Rb2LiGdCl6 (Fm-3m, #225) / DFT (PBE) / theoretical band gap 2.81 eV
crystal of SnS grown at anion share 1 and a temperature of 420 °C, with sodium doping of 10^19.45 per cm³ / VASP (PBEsol with hybrid band edges) / log10 of the holes per cm³ 19.46 / log10 of the compensating charge per cm³ 12.74 / log10 of the solubility per cm³ 20.05 / supersaturation -0.195 eV
Pd2Au7In3 (P4/mmm, #123) / r2SCAN meta-GGA / net magnetic moment 0.00 μB/atom
Pt2Ga (Pnma) / DFT (PBE) / density 16.64 g/cm³ / cohesive energy 5.10 eV/atom / states at Fermi level 0.40 per eV per atom